Simulation summary

r2SCAN+rVV10 gives glassy ZrO2-HfO2-Al2O3 (37.2 mol% HfO2 and 16.3 mol% Al2O3, balance ZrO2) (remark: a learned potential made the glass) a density of 6.392 g/cm³, a Young's modulus of 146.974 GPa, a mean coordination of the cations of 5.995, a mean bond length of 2.058 Å and a formation energy of -3.566 eV/atom.